Mg_Cu in Cu₂S₃Sn [Cc] (4a position (0.01, 0.25, 0.5), optimal growth conditions for forming this defect) was studied in r2SCAN with HSE06 band edges (remark: further charges may be stable), where its E_form (EF at midgap) equals 0.46 eV. Hᵢ in α-B₆O (in the growth limit that most favours this defect) was studied in r2SCAN with HSE06 band edges, where its E_form (EF at midgap) equals 2.34 eV. As_Ga in Al₂As₂Ga₂O₉ [Pbam] (in the growth limit that most favours this defect) was studied in r2SCAN with HSE06 band edges (remark: further charges may be stable), where its E_form (EF at midgap) equals 1.16 eV. Within r2SCAN with HSE06 band edges, interstitial H in Mg2CdS3 [Fdd2] (in the growth that favours it most) is found to have an E_form (EF at midgap) of 1.56 eV.